Li4CuMnO4 (space group P2/m) by r2SCAN+rVV10 (remark: another spin order may be lower) -> magnetic moment per formula unit 4.0 μB
trigonal GaMnInF6 (space group P312, trigonal) by r2SCAN+rVV10 -> magnetic moment per formula unit 5.00 μB
tetragonal Sn3Mn4Sr4Ge (space group I4mm, tetragonal) by DFT-HSE06 (remark: not the ground state) -> magnetic moment per formula unit 19.40 μB
La4SeS2 (space group R-3m) by DFT-r2SCAN -> magnetic moment per formula unit 0.00 μB
NbMo2Al (space group Fm-3m) by DFT-r2SCAN -> magnetic moment per formula unit 0.00 μB
CuNi2Co3 (space group P4/mmm) by DFT (LDA) -> magnetic moment per formula unit 6.06 μB
tetragonal Ga3Cr2Si (space group P4mm, tetragonal) by DFT-r2SCAN -> magnetic moment per formula unit 0.01 μB
HfNb4BC4 (space group R-3m) by DFT-r2SCAN -> magnetic moment per formula unit 0.00 μB
rhombohedral BaRa4O5 (space group R-3m, rhombohedral) by r2SCAN+rVV10 -> magnetic moment per formula unit 0.00 μB
rhombohedral Cd4Nd2Sb2As3 (space group R-3m, rhombohedral) by DFT-r2SCAN (remark: 4f moments left out) -> magnetic moment per formula unit 0.00 μB
orthorhombic InSmS3 (space group Pmc21, orthorhombic) by r2SCAN+rVV10 (remark: 4f moments left out) -> magnetic moment per formula unit 0.00 μB
orthorhombic Co5Si (space group Cmmm, orthorhombic) by DFT-PBEsol -> magnetic moment per formula unit 5.48 μB